{"compound": "IrO₄Rh", "space_group": "#14", "system": "species: H2", "method": "r2SCAN meta-GGA", "energy liberated on incorporation of H₂ [eV per molecule]": 2.11, "first-step H₂ uptake by mass [%]": 0.28}